Calculated properties

Crystal	Symmetry	System	Functional	Result
Cs3Sn2I2Cl5	I4/mmm	Mössbauer hyperfine parameters of 119Sn	r2SCAN+rVV10	Sn IS vs. CaSnO3 or SnO2 4.17 mm/s; Mössbauer quadrupole splitting of tin 0.29 mm/s; tin electric field gradient (Vzz) -3.49 ×10²¹ V/m²; asymmetry parameter of the electric field gradient at Sn 0.00
Tl3Cu2SnBr9	P-3m1	Mössbauer hyperfine parameters of 119Sn	r2SCAN+rVV10	Sn IS vs. CaSnO3 or SnO2 2.36 mm/s; Mössbauer quadrupole splitting of tin 0.02 mm/s; tin electric field gradient (Vzz) -0.196 ×10²¹ V/m²; asymmetry parameter of the electric field gradient at Sn 0.00
CdSnBi2	I-42d	Mössbauer hyperfine parameters of 119Sn	r2SCAN+rVV10	Sn IS vs. CaSnO3 or SnO2 2.14 mm/s; Mössbauer quadrupole splitting of tin -0.06 mm/s; tin electric field gradient (Vzz) 0.75 ×10²¹ V/m²; asymmetry parameter of the electric field gradient at Sn 0.00
Au4InSnBi2	Imma	Mössbauer hyperfine parameters of 119Sn	DFT-r2SCAN	Sn IS vs. CaSnO3 or SnO2 2.29 mm/s; Mössbauer quadrupole splitting of tin 0.40 mm/s; tin electric field gradient (Vzz) -4.82 ×10²¹ V/m²; asymmetry parameter of the electric field gradient at Sn 0.05
Tl2FeSnCl6	P-1	119Sn Mössbauer spectrum	r2SCAN+rVV10	Sn IS vs. CaSnO3 or SnO2 4.31 mm/s; Mössbauer quadrupole splitting of tin -0.16 mm/s; tin electric field gradient (Vzz) 1.73 ×10²¹ V/m²; asymmetry parameter of the electric field gradient at Sn 0.74
Li2AgSnF8	Cmmm	Mössbauer hyperfine parameters of 119Sn	DFT-r2SCAN	Sn IS vs. CaSnO3 or SnO2 -0.28 mm/s; Mössbauer quadrupole splitting of tin 0.59 mm/s; tin electric field gradient (Vzz) -6.52 ×10²¹ V/m²; asymmetry parameter of the electric field gradient at Sn 0.73
LaPt4Sn2	I4/mcm	Mössbauer hyperfine parameters of 119Sn	DFT-r2SCAN	Sn IS vs. CaSnO3 or SnO2 1.46 mm/s; Mössbauer quadrupole splitting of tin 0.81 mm/s; tin electric field gradient (Vzz) -8.67 ×10²¹ V/m²; asymmetry parameter of the electric field gradient at Sn 0.89
Cu6SnWS8	P-4m2	Mössbauer hyperfine parameters of 119Sn	DFT-r2SCAN	Sn IS vs. CaSnO3 or SnO2 1.61 mm/s; Mössbauer quadrupole splitting of tin 0.02 mm/s; tin electric field gradient (Vzz) -0.22 ×10²¹ V/m²; asymmetry parameter of the electric field gradient at Sn 0.00
LaMgAuSn	F-43m	Mössbauer hyperfine parameters of 119Sn	DFT-r2SCAN	Sn IS vs. CaSnO3 or SnO2 2.20 mm/s; Mössbauer quadrupole splitting of tin 0.00 mm/s
Cu2SnTe3	Cc	119Sn Mössbauer spectrum	r2SCAN+rVV10	Sn IS vs. CaSnO3 or SnO2 2.20 mm/s; Mössbauer quadrupole splitting of tin 0.72 mm/s; tin electric field gradient (Vzz) -7.95 ×10²¹ V/m²; asymmetry parameter of the electric field gradient at Sn 0.76
KSn2MoF8	P-1	119Sn Mössbauer spectrum	DFT-r2SCAN	Sn IS vs. CaSnO3 or SnO2 3.51 mm/s; Mössbauer quadrupole splitting of tin 1.76 mm/s; tin electric field gradient (Vzz) -21.1 ×10²¹ V/m²; asymmetry parameter of the electric field gradient at Sn 0.18
Y4SnSeS2	P2/m	Mössbauer hyperfine parameters of 119Sn	DFT-r2SCAN	Sn IS vs. CaSnO3 or SnO2 1.89 mm/s; Mössbauer quadrupole splitting of tin -0.24 mm/s; tin electric field gradient (Vzz) 2.79 ×10²¹ V/m²; asymmetry parameter of the electric field gradient at Sn 0.35
La2Pd4Al3Sn	P-4m2	Mössbauer hyperfine parameters of 119Sn	DFT-r2SCAN	Sn IS vs. CaSnO3 or SnO2 1.65 mm/s; Mössbauer quadrupole splitting of tin 0.69 mm/s; tin electric field gradient (Vzz) -8.31 ×10²¹ V/m²; asymmetry parameter of the electric field gradient at Sn 0.00
BaSnF4	Cmcm	119Sn Mössbauer spectrum	DFT-r2SCAN	Sn IS vs. CaSnO3 or SnO2 3.20 mm/s; Mössbauer quadrupole splitting of tin 2.16 mm/s; tin electric field gradient (Vzz) -25.9 ×10²¹ V/m²; asymmetry parameter of the electric field gradient at Sn 0.16